First-principles data

1. NiAg2Cu4 [R3m], at 5 GPa: PBEsol+DMFT linear specific heat coefficient γ 10.647 mJ/(mol K²)
2. Mo2Si [I4/mcm]: PBEsol+DMFT linear specific heat coefficient γ 6.030 mJ/(mol K²)